Simulation summary

Crystal	Space group	Theory	Result
Ag4SnSb	P4mm	r²SCAN	Vzz(Sn) -7.75 ×10²¹ V/m²; EFG asymmetry parameter η at the Sn site 0.01; Vzz(Sb) -3.96 ×10²¹ V/m²; EFG asymmetry parameter η at the Sb site 0.01; modulus of the antimony nuclear quadrupole coupling e²Qq/h 51.9 MHz; highest ν_NQR(Sb) 15.6 MHz
Ag6Zn5In	Cmmm	r²SCAN	Vzz(In) -1.42 ×10²¹ V/m²; EFG asymmetry parameter η at the In site 0.72; modulus of the indium nuclear quadrupole coupling e²Qq/h 26.6 MHz; highest ν_NQR(In) 4.24 MHz